DFT (r2SCAN) run on hexagonal Ti2Be2C3 (20-21) in P63/mmc, No. 194 finished: surface energy σ = 2.30 J/m^2
DFT (r2SCAN) run on orthorhombic ErCd3 (010) in Cmcm, No. 63, outermost layer Cd, subsurface Er finished: surface energy σ = 0.95 J/m^2
DFT (r2SCAN) run on Ag3AuS2 in R-3m, (13-41) surface finished: surface energy σ = 0.25 J/m^2
DFT (r2SCAN) run on monoclinic Fe5Ni7 (100) in C2/m, No. 12 finished: surface energy σ = 2.50 J/m^2
r²SCAN+rVV10 run on rock-salt PbTe in Fm-3m, (100) surface, ending in PbTe over PbTe finished: surface energy σ = 0.35 J/m^2
DFT (r2SCAN) run on monoclinic FeSi (10-1) in P21/c, No. 14 finished: surface energy σ = 1.66 J/m^2
DFT (r2SCAN) run on orthorhombic BiGaO3 (100) in Cmc21, No. 36 finished: surface energy σ = 0.65 J/m^2
r²SCAN+rVV10 run on hexagonal MoSe2 (0001) in P-6m2, No. 187, outermost layer Se, subsurface Mo finished: surface energy σ = 0.12 J/m^2
r²SCAN+rVV10 run on monoclinic CaSb2F8 (20-1) in C2/m, No. 12, outermost layer F, subsurface F and 2 F finished: surface energy σ = 0.31 J/m^2
r²SCAN+rVV10 run on monoclinic CsZnInAs2 (201) in C2/m, No. 12 finished: surface energy σ = 0.45 J/m^2
DFT (r2SCAN) run on DyNiGa2 in Cmcm, (021) surface, ending in Dy over Ga finished: surface energy σ = 1.46 J/m^2
r²SCAN+rVV10 run on NaAcS2 in R-3m, (0001) surface (remark: may be polar) finished: surface energy σ = 1.19 J/m^2